{"compound": "La2MgZnSe5", "space_group": "Cmc21", "system": "(100) surface, ending in La2MgZnSe5 over La2MgZnSe5, from the bulk band edges", "method": "HSE06", "surface ionization energy [eV]": 4.99}
{"compound": "CuCdF4(100) surface", "space_group": "I4/mcm, No. 140", "system": "top layer 2 F, then CuCd, from the bulk band edges", "method": "r2SCAN", "surface ionization energy [eV]": 8.17}
{"compound": "tetragonal perovskite SrZrO3(110) surface", "system": "top layer O, then Zr2O2, from the bulk band edges", "method": "r2SCAN", "surface ionization energy [eV]": 5.95}
{"compound": "CaB2O(OH)6·2H2O", "space_group": "P-1", "system": "(001) surface, ending in H over H, O (out of OH), H, H (out of OH) and O, from the bulk band edges", "method": "HSE06", "surface ionization energy [eV]": 7.39}
{"compound": "Ag2BrI", "space_group": "P63mc, No. 186", "system": "two-dimensional crystal, number of layers: 1", "method": "LDA", "remark": "doubtful", "surface ionization energy [eV]": 6.22}
{"compound": "ZrW2O8(0001) surface", "space_group": "P-3m1, No. 164", "method": "r2SCAN", "surface ionization energy [eV]": 9.35}
{"compound": "Ni3Se4O10Cl2(010) surface", "space_group": "C2/m, No. 12", "system": "top layer NiCl2, then 3 O, from the bulk band edges", "method": "r2SCAN+U", "surface ionization energy [eV]": 7.31}
{"compound": "Sr5CaTe6(010) surface", "space_group": "C2/m, No. 12", "system": "top layer Sr2Te2, then SrCaTe2, from the bulk band edges", "method": "HSE06", "surface ionization energy [eV]": 4.85}